First-principles data

Q: What does r2SCAN+rVV10 give for CuAu-ordered InGaSb$_2$ (P$\bar{4}$m2)?
A: The percent a-axis strain at 1% volumetric strain is 0.34 and the percent change in lattice parameter c per 1% change in volume is 0.31.

Q: What does r2SCAN+rVV10 give for BaU$_2$Te$_5$ (I4/mcm)?
A: The E above hull is 19 meV/atom, the cohesive energy E$_c$ is 4.63 eV per atom, the ρ$_{calc}$ is 7.97 g/cm3 and the ΔE$_f$ with SOC is -1.290 eV per atom.